Computed values

Calculations on FeCuSb₄ [P2/m] with r2SCAN yield a 5p orbital population per Sb atom (occupied states) of 3.4 and an occupied Sb 5p band centre relative to E_F of -3.15 eV.
Calculations on K₃Tl₂InI₆ [C2/m] with r²SCAN+rVV10 yield a normalized first moment of the occupied In 5s projected density of states about the VBM of -2.49 eV, a 5p orbital population per In atom (occupied states) of 0.9, a 5p orbital population per I atom (occupied states) of 5.5 and a normalized first moment of the occupied I 5p projected density of states about the VBM of -1.67 eV.
With r²SCAN with HSE06 band edges, we obtain for Sr(Ag) in AgNO₃ [R3c] a number of singly occupied orbitals in the +1 charge state of 0.00, a number of singly occupied orbitals in the 0 charge state of 1 and a number of singly occupied orbitals in the -1 charge state of 0.00.
With r2SCAN, we obtain for YAg₃Ti₄O₁₂ [Im-3] an average Ag vibrational frequency ω_av of 134 cm-1, an average Y vibrational frequency ω_av of 101 cm-1, an average Ti vibrational frequency ω_av of 247 cm-1 and an average O vibrational frequency ω_av of 383 cm-1.
With r²SCAN with HSE06 band edges, we obtain for AuAl2 on β-Ga2O3(100) (remark: this method failed its lab check) a φ_Bn of 0.39 eV and a φ_Bp of 3.80 eV.
With rev-vdW-DF2, we obtain for Zn2Sc2S2Se3 [P-3m1] a hole effective mass (harmonic mean over directions) of 0.634 m₀.
With r²SCAN+rVV10, we obtain for W₂S₃Se [Cm] (+1.2% biaxial strain in the (100) plane) (remark: doubtful) a CBM effective mass of 0.47 m₀.
Calculations on beta-HfMo₂O₈ [C2/c] with GW (G0W0@r²SCAN) yield a calculated lowest direct bandgap of 4.93 eV, a quasiparticle residue at the top of the valence band of 0.75, a quasiparticle renormalization factor Z at the CBM of 0.78, a calculated electronic band gap E_g with SOC included of 4.84 eV and a calculated min. direct gap (incl. SOC) of 4.93 eV.